Calculated properties

Within HSEsol, Al$_{2}$Ti$_{5}$W in P$\bar{4}$m2, #115 (remark: doubtful) is found to have a unit-cell volume (8 atoms) of 128.7 Å³.

Within DFT-LDA, In$_{4}$PAs$_{3}$ in Amm2, #38 is found to have a cell volume of 431.1 Å³ and a number of atoms in the cell of 16.

FeCo$_{2}$Si in Fm$\bar{3}$m, #225 was studied in GGA-PBE, where its unit cell volume (Z = 4) equals 177.5 Å³.

TiMg$_{2}$O$_{4}$ in Imma, #74 was studied in r²SCAN, where its unit cell volume equals 597.0 Å³ and its number of formula units Z equals 8.

Within HSE, ZrHf$_{3}$N$_{4}$Se$_{2}$ in Cm, #8 is found to have a unit cell volume of 300.1 Å³ and a number of atoms in the cell of 20.

Nb$_{6}$Ti$_{7}$Li$_{2}$O$_{30}$ in P3, #143 was studied in HSE, where its conventional cell volume equals 529.1 Å³ and its number of formula units Z equals 1.

Within r²SCAN, Rb3CuF5 in Immm is found to have a cell volume of 328.9 Å³ and a number of formula units Z of 2.

2H-MoSe$_{2}$ was studied in r2SCAN+rVV10, where its conventional cell volume (Z = 2) equals 123.9 Å³.